{"formula": "Cr2NiIn", "sg": "C2/m", "xc": "r2SCAN", "maximum local moment m_max [μB]": 2.99, "μ0M [T]": 0.01, "unsigned degree of spin polarisation at EF [%]": 2}
{"formula": "NaZnP", "sg": "P4/nmm, No. 129", "xc": "HSE06", "assured electron Fermi-surface complexity factor Nv*K* at the HSE06 level": 2.1, "assured conduction-band density of states effective mass at the HSE06 level [m0]": 0.47, "min[E_CB2(k) − E_CB1(k)] for k near the CBM (HSE06, up to 5 eV) [eV]": 0.16, "average effective mass of the heavier carrier (HSE06) [m0]": 0.48}